When Sr₂ZrO₂Te₂ [I4/mmm, no. 139] is calculated with GGA-PBEsol, the elastic stiffness constant C13 is 20.70 GPa, the elastic stiffness constant C33 is 62.82 GPa, the elastic stiffness constant C44 is 30.42 GPa, the median optical excitation energy is 3.798 eV, the ν_VRH is 0.208 and the vL (polycrystal) is 4.462 km/s. We ran GGA-PBEsol on Mn2Rh3Ge [P-3m1] and found that its elastic stiffness constant C13 is 134.5 GPa, its elastic stiffness constant C33 is 379.9 GPa, its elastic stiffness constant C44 is 84.96 GPa, its largest atomic spin magnetic moment is 3.606 μ_B, its E_MAE (easy axis > 0) is 0.023 meV per atom and its magnetocrystalline anisotropy energy density (positive for an easy axis) is 0.279 MJ/m³. When WPtAu [I4mm] is calculated with GGA-PBEsol, the elastic stiffness constant C13 is 192.6 GPa, the elastic stiffness constant C33 is 347.2 GPa, the elastic stiffness constant C44 is 87.94 GPa, the directionally averaged bare plasma frequency is 5.960 eV, the intraband plasma energy for polarisation parallel to the basal plane is 6.323 eV and the mean ρ0 × λ over crystal directions is 9.475 10⁻¹⁶ Ω m². When Bi₂CN₂O₂ [P-3m1, no. 164] is calculated with LDA, the elastic stiffness constant C13 is 94.10 GPa, the elastic stiffness constant C33 is 181.6 GPa, the elastic stiffness constant C44 is 18.90 GPa, the ν_VRH is 0.391, the vL (polycrystal) is 4.434 km/s and the polycrystalline transverse sound velocity is 1.877 km/s. When B₅N₄As [I-4, no. 82] is calculated with GFN1-xTB (tight binding), the elastic stiffness constant C13 is 170.4 GPa, the elastic stiffness constant C33 is 552.5 GPa, the elastic stiffness constant C44 is 298.3 GPa, the ν_VRH is 0.173, the empirically predicted hardness HV is 37.42 GPa and the vL (polycrystal) is 12.16 km/s. When Ag₂SnCdCl₆ [R3, no. 146] is calculated with GGA-PBEsol, the elastic stiffness constant C13 is 39.30 GPa, the elastic stiffness constant C33 is 50.27 GPa, the elastic stiffness constant C44 is 8.18 GPa, the ν_VRH is 0.424, the vL (polycrystal) is 3.484 km/s and the polycrystalline transverse sound velocity is 1.267 km/s. When ordered Mg₀.₅Cd₀.₂₅Hg₀.₂₅Te [I-4, no. 82] is calculated with HISS+SOC, the elastic stiffness constant C13 is 34.96 GPa, the elastic stiffness constant C33 is 54.06 GPa, the elastic stiffness constant C44 is 20.93 GPa, the ν_VRH is 0.337, the vL (polycrystal) is 3.389 km/s and the polycrystalline transverse sound velocity is 1.682 km/s.